Simulation summary

Compound & Symmetry & Method & Result \\
\hline
Mg5PdGa4 & P4/mmm & DFT (r2SCAN) & conventional cell volume 179.8 Å³; number of atoms in the cell 10; volume per atom 17.98 Å³ \\
intermetallic Au$_{2}$Al & Fm$\bar{3}$m & DFT (r2SCAN) & conventional cell volume 220.5 Å³; number of formula units Z 4 \\
C$_{4}$H$_{10}$F$_{4}$GeS$_{2}$ & P2$_{1}$/c & SevenNet-0+D3(BJ) (machine-learned potential) & conventional cell volume (Z = 4) 847.7 Å³ \\
praseodymium chromium boride (Pr$_{2}$Cr$_{17}$B$_{3}$) & R$\bar{3}$m & DFT (PBE) & conventional cell volume (hexagonal axes) 873.2 Å³; number of formula units Z 3 \\